We ran r2SCAN on the hafnium molybdenum phosphide HfMoP (P-62m) and found that its r2SCAN plasma frequency is 2.62 eV, its Ziman resistivity ρe-ph at T = 77 K (r²SCAN) is 5.49 μΩ-cm, its phonon-limited (1/ρ)(dρ/dT) at T = 300 K from r2SCAN is 0.38 % per K, its electron transport lifetime τtr at 300 K (Drude model, r2SCAN) is 16.3 fs, its resistivity anisotropy ρ_max/ρ_min is 2.47 and its electron-phonon resistivity at 300 K along the direction of highest conductivity is 26.35 μΩ-cm.